First-principles data

crystal	symmetry	theory	result
C5H9N3O2	P21/c, #14	r²SCAN+rVV10	average Bader volume per C atom 7.1 Å^3; average Bader volume per H atom 6.4 Å^3; average Bader volume per O atom 18.4 Å^3; average Bader volume per N atom 10.2 Å^3
Sr3Lu4O9	R3, #146	DFT-r2SCAN	average Bader volume per Sr atom 18.0 Å^3; average Bader volume per Lu atom 12.1 Å^3; average Bader volume per O atom 15.9 Å^3
Sb8Se3S9	P-1, #2	r²SCAN+rVV10	average Bader volume per Sb atom 22.4 Å^3; average Bader volume per Se atom 29.4 Å^3; average Bader volume per S atom 26.7 Å^3
CsH2SI	Pmma	r²SCAN+rVV10	average Bader volume per Cs atom 40.0 Å^3; average Bader volume per H atom 6.6 Å^3; average Bader volume per S atom 32.9 Å^3; average Bader volume per I atom 56.9 Å^3